Calculated properties

[r²SCAN] HfV5C3N3 (space group P3m1): unit cell volume = 111.4 Å³, number of atoms in the cell = 12, volume per atom = 9.281 Å³
[LDA] ZrNbS3Te (space group P3m1): unit cell volume = 123.6 Å³, number of formula units Z = 1
[r²SCAN] CuAlS2 (space group P3m1): unit cell volume = 74.13 Å³, number of formula units Z = 1
[PBEsol] NaLiAu2F8 (space group C2/m): unit cell volume (24 atoms) = 346.7 Å³